{"compound": "Bi2InBa", "space_group": "P4/nmm", "method": "r2SCAN+rVV10", "ΔEf [eV atom⁻¹]": -0.57}
{"compound": "Co5Zr2B4", "space_group": "Fmmm", "method": "r²SCAN", "ΔEf [eV atom⁻¹]": -0.47}
{"compound": "Mn3Ca3N5", "space_group": "P-1", "method": "r²SCAN", "ΔEf [eV atom⁻¹]": -0.86}
{"compound": "Nb3Ta2Hf", "space_group": "P4/mmm", "method": "r²SCAN", "ΔEf [eV atom⁻¹]": 0.05}
{"compound": "KScSiO4", "space_group": "P31c", "method": "r²SCAN", "ΔEf [eV atom⁻¹]": -3.10}
{"compound": "Sr5ZrTi4O15", "space_group": "Cmmm", "method": "r²SCAN", "ΔEf [eV atom⁻¹]": -3.46}
{"compound": "Ag8Hf4AsO32P7", "space_group": "P1", "method": "r2SCANh", "ΔEf [eV atom⁻¹]": -2.22}
{"compound": "YClI2", "space_group": "C2/m", "method": "PET-OMat-S+D3(BJ) (machine-learned potential)", "ΔEf [eV atom⁻¹]": -2.03}
{"compound": "mu-Co7Mo6", "method": "r²SCAN", "ΔEf [eV atom⁻¹]": 0.08}
{"compound": "K3Cs3GeI8", "space_group": "R-3m", "method": "r2SCAN+rVV10", "ΔEf [eV atom⁻¹]": -1.42}
{"compound": "Au4Bi", "space_group": "Imma", "method": "r²SCAN", "ΔEf [eV atom⁻¹]": 0.08}
{"compound": "PtPd3Fe4", "space_group": "Pmma", "method": "r²SCAN", "ΔEf [eV atom⁻¹]": -0.16}